Simulation summary

U2Cs2O7 (C2/m, no. 12) | DFT-r2SCAN | hole Frohlich coupling 6.37 | mean longitudinal polar phonon 49 meV
Ag2SiTe3 (Cc) | DFT-r2SCAN | bulk modulus 43 GPa
Mo3WGe5Si3 (P4mm, no. 99), neutral W vacancy (V(W)), 48-atom simulation cell, with respect to the elemental phases | DFT-PBEsol | formation energy 2.79 eV
Al3Ba3Si2 (Cmcm, no. 63) | DFT-r2SCAN | unscreened plasma energy of free electrons 2.03 eV | least unscreened plasma energy over polarisations 1.19 eV | lowest plasmon 10.85 eV | sunlight absorbed by an opaque piece 55 % | daylight through a 10 nm film 33 % | width of hyperbolic range 0.22 eV
BaNa5Cl7 (Cmcm, no. 63) | r2SCAN+rVV10 | field gradient Vzz (Ba) 4.45 ×10²¹ V/m² | field gradient's asymmetry (Ba) 0.36 | quadrupole coupling size (Ba) 25.4 MHz | highest NQR line (Ba) 13.0 MHz
Mg2V2O7 (P-1), -2% biaxial strain in the (010) plane | DD-r2SCANH | calculated smallest direct gap 5.459 eV
Ni3Ge2 (R-3m, no. 166) | DFT-r2SCAN | elastic constant (C11) 284 GPa | elastic constant (C12) 134 GPa | elastic constant (C13) 94.3 GPa | elastic constant (C33) 259 GPa | elastic constant (C44) 66.0 GPa | elastic constant (C14) -4.0 GPa
Sc3Ag2AsTe4 (R-3m, no. 166) | DFT-HSE06 | calculated least direct gap 1.15 eV
HfZnIn2N4 (Pm, no. 6) | DFT-HSE06 | calculated band gap 1.64 eV
Tl2SrInI6 (R3) | r2SCAN+rVV10 | sizes of spin moments (with spin-orbit coupling, In) 0.30 μB
Ba4KSb3O (I4/mcm, no. 140), temp. 600 K | r2SCAN+rVV10 | frequency below which heat is carried (50%) 27 cm-1 | frequency below which heat is carried (90%) 90 cm-1
(Ga0.9375Y0.0625)2Se3 (Cc, no. 9), random substitutional alloy | DFT-r2SCAN | volume 25.8 Å³ per atom